Cs2MnVSe4 (space group Fddd)
functional: r2SCAN+rVV10
mean Bader effective charge Q_B of Cs: 0.81 e
mean Bader effective charge Q_B of Mn: 1.03 e
mean Bader effective charge Q_B of V: 1.37 e
mean Bader effective charge Q_B of Se: -1.01 e

SrMg2MoN4 (space group Pmn21)
functional: r²SCAN
mean Bader effective charge Q_B of Sr: 1.50 e
mean Bader effective charge Q_B of Mg: 1.70 e
mean Bader effective charge Q_B of Mo: 2.22 e
mean Bader effective charge Q_B of N: -1.78 e

MoMn2Ni9 (space group P4/mmm)
functional: r²SCAN
mean Bader effective charge Q_B of Mo: 0.77 e
mean Bader effective charge Q_B of Mn: 0.69 e
mean Bader effective charge Q_B of Ni: -0.24 e

C7H4N3OTl (space group P-1)
functional: r2SCAN+rVV10
mean Bader effective charge Q_B of Tl: 0.79 e
mean Bader effective charge Q_B of C: 0.38 e
mean Bader effective charge Q_B of O: -0.70 e
mean Bader effective charge Q_B of N: -1.03 e
mean Bader effective charge Q_B of H: 0.08 e

BaSr3Al8 (space group R3m)
functional: r²SCAN
mean Bader effective charge Q_B of Ba: 0.94 e
mean Bader effective charge Q_B of Sr: 1.22 e
mean Bader effective charge Q_B of Al: -0.57 e

SrCaZn2 (space group Fm-3m)
functional: r²SCAN
mean Bader effective charge Q_B of Sr: 1.23 e
mean Bader effective charge Q_B of Ca: 1.29 e
mean Bader effective charge Q_B of Zn: -1.26 e

Hf3Rh4Si4 (space group Immm)
functional: r²SCAN
mean Bader effective charge Q_B of Hf: 1.72 e
mean Bader effective charge Q_B of Rh: -1.14 e
mean Bader effective charge Q_B of Si: -0.15 e

L12 MgAg3
functional: r²SCAN
mean Bader effective charge Q_B of Mg: 1.57 e
mean Bader effective charge Q_B of Ag: -0.52 e